compound & symmetry & functional & result \\
\hline
NaI·2H$_2$O & #2 & r2SCAN+rVV10 and r2SCAN & Fröhlich polaron constant α of conduction electrons 2.41; electron polaron binding energy E$_p$ 83 meV; polaron effective mass m*$_p$ (electron) 0.63 mₑ; valence-band Fröhlich constant 10.1; effective LO phonon energy ħω_LO 33 meV \\
Mg2ZnAs2 & P3m1 & r²SCAN & Fröhlich polaron constant α of conduction electrons 0.569; electron polaron binding energy E$_p$ 17 meV; polaron effective mass m*$_p$ (electron) 0.25 mₑ; valence-band Fröhlich constant 0.808; polaronic binding energy of a hole 24 meV; effective LO phonon energy ħω_LO 29 meV \\
SrP$_8$N$_{14}$ & #63 & r²SCAN & Fröhlich polaron constant α of conduction electrons 2.02; electron polaron binding energy E$_p$ 168 meV; polaron effective mass m*$_p$ (electron) 1.5 mₑ; effective LO phonon energy ħω_LO 80 meV \\
Bi2Se2S & Pnma & r2SCAN+rVV10 and r2SCAN & Fröhlich polaron constant α of conduction electrons 1.22; electron polaron binding energy E$_p$ 27 meV; valence-band Fröhlich constant 1.20; polaronic binding energy of a hole 25 meV; effective LO phonon energy ħω_LO 21 meV \\
weberite-type Dy$_3$TaO$_7$ & #20 & r²SCAN & Fröhlich polaron constant α of conduction electrons 3.31; electron polaron binding energy E$_p$ 245 meV; valence-band Fröhlich constant 3.84; polaronic binding energy of a hole 288 meV; polaron mass for holes 5.2 mₑ \\
ZnS & P3m1 & r²SCAN & Fröhlich polaron constant α of conduction electrons 0.533; electron polaron binding energy E$_p$ 23 meV; polaron effective mass m*$_p$ (electron) 0.22 mₑ; effective LO phonon energy ħω_LO 42 meV \\